DFT results

| Compound | Space group | System | Method | Incompressibility [GPa] | lab value |
|---|---|---|---|---|---|
| BaHgSe2 | Cmc21 | - | r2SCAN+rVV10 | 29 | - |
| AlGa2InP4 | P-42m, tetragonal | - | PET-OMAD-S (machine-learned potential) | 76 | - |
| ZrGd3SbAs3 | Pm-3m, cubic | - | r²SCAN | 81 | - |
| B1 BaSe | - | ε_biax = +2% in the (001) plane | GGA-PBEsol | 34 | unstrained BaSe (Fm-3m): bulk modulus 41.5 GPa |